Electrons in Sr3BN3 (space group P4/mmm) was studied in HSE06 with spin–orbit coupling, where its highest power factor over relaxation time (300 K) equals 2.5 ×10¹⁰ W/(m K² s), its highest power factor over relaxation time (600 K) equals 6.9 ×10¹⁰ W/(m K² s) and its highest power factor over relaxation time (900 K) equals 13 ×10¹⁰ W/(m K² s).